DFT results

PET-OMAD-S+D3(BJ) (machine-learned potential) run on Be₃ZnTe₃S (R3m) finished: cell volume V (hexagonal axes) = 494.4 Å³, number of formula units Z = 3, volume per atom = 20.60 Å³